{"compound": "orthorhombic Mg6Au5Zn", "space_group": "Immm", "method": "r2SCAN", "plasma frequency [eV]": 7.85, "rms Fermi velocity [×10⁵ m/s]": 12.4, "resistivity times mean free path [×10⁻¹⁶ Ω m²]": 10.2, "lowest plasma frequency [eV]": 7.52, "highest plasma frequency [eV]": 8.04, "resistivity times mean free path along best axis [×10⁻¹⁶ Ω m²]": 9.55}